Calculated properties

hcp Hf [P63/mmc] by PET-MAD-S 1.6 (machine-learned potential) => unit cell volume 45.03 Å³, number of atoms in the cell 2, volume per atom 22.52 Å³
K2SnBr4 [C2/m] by PBEsol => unit cell volume 480.0 Å³, number of formula units Z 2
orthorhombic MnCr2Co5 [Cmmm] by SevenNet-0 (machine-learned potential) => unit cell volume (16 atoms) 172.6 Å³, volume per atom 10.79 Å³
triclinic dimolybdenum pentasulfide [P1] by r2SCAN+rVV10 => unit cell volume (Z = 10) 1376 Å³, volume per atom 19.66 Å³
Li2SiN2 [P42/nmc] by r2SCAN => unit cell volume 83.70 Å³, number of atoms in the cell 10
tetragonal Nb2RhCo [P4/mmm] by r2SCAN+rVV10 => unit cell volume 58.47 Å³, number of formula units Z 1
SiCN2 [Pmn21] by PBEsol => unit cell volume (Z = 2) 71.43 Å³
orthorhombic Rb7Li5Cd3Mn2Fe2Se14 [F222] by r2SCAN+rVV10 => unit cell volume (Z = 4) 3433 Å³
monoclinic Lu2C3N6 [C2/m] by WC => unit cell volume (Z = 2) 261.2 Å³
ZrN [P-6m2] by WC => unit cell volume 24.38 Å³, number of atoms in the cell 2
Ca2Pd4Sn3 [Cmce] by r2SCAN => unit cell volume 746.6 Å³, number of atoms in the cell 36
monoclinic IrNiSe4 [C2/m] by rVV10 => unit cell volume 242.2 Å³, number of formula units Z 2
Li2PbGeS4 [I-42m] by HSE06+D3 => unit cell volume (16 atoms) 314.7 Å³, volume per atom 19.67 Å³
monoclinic NiPd3Au3Al [C2] by EAM (force field) (remark: doubtful: it relaxed to a cell whose proportions differ from the given one's by over 8%) => unit cell volume (16 atoms) 246.6 Å³
Nb3Pd4Si4 [Immm] by HSE06 => unit cell volume 333.1 Å³, number of atoms in the cell 22
trigonal Zr2CCl2 [P-3m1] by r2SCAN+rVV10 => unit cell volume 91.55 Å³, number of formula units Z 1
BiInO3 [Pcca] by MS1 => unit cell volume 318.9 Å³, number of atoms in the cell 20
monoclinic Y3CoTe [P21/m] by MACE-MPA-0 (machine-learned potential) => unit cell volume 260.6 Å³, number of formula units Z 2
monoclinic Ag2GeS3 [Cc] by r2SCAN => unit cell volume 532.1 Å³, number of formula units Z 4
cubic MnSc2Se4 [Fd-3m] by r2SCAN => unit cell volume (Z = 8) 1375 Å³, volume per atom 24.55 Å³
triclinic MnReO5 [P-1] by r2SCAN => unit cell volume 154.3 Å³, number of formula units Z 2
orthorhombic AuAlS2 [Cmme] by r2SCAN+rVV10 => unit cell volume 361.3 Å³, number of atoms in the cell 16
orthorhombic Ba4Pt4CdZn2In [P222] by PBEsol => unit cell volume (12 atoms) 304.2 Å³
tetragonal ZrMo2Ga4 [I4/mmm] by PBEsol => unit cell volume (14 atoms) 221.5 Å³
anatase titanium(IV) oxide [I41/amd] by PBEsol => unit cell volume (Z = 4) 135.5 Å³
trigonal AgCuBr2 [P3m1] by LDA => unit cell volume (Z = 1) 94.58 Å³
L21 Au2HfIn by r2SCAN => unit cell volume (16 atoms) 305.6 Å³
rhombohedral Ca6Ta7N14 [R-3] by PBEsol => unit cell volume (hexagonal axes) 982.5 Å³, number of formula units Z 3
tetragonal YCuPb5 [P4/mmm] by PBEsol => unit cell volume (Z = 1) 186.5 Å³
FeCo3Pt4Ni6 [Pm] by HSE06 (remark: doubtful: the cell isn't fully relaxed) => unit cell volume (Z = 1) 181.9 Å³
MgZnO2 [R3m] by LDA => unit cell volume (hexagonal axes) 138.5 Å³, number of formula units Z 3
monoclinic Sr2Sn3O8 [C2/m] by PBEsol => unit cell volume 386.7 Å³, number of atoms in the cell 26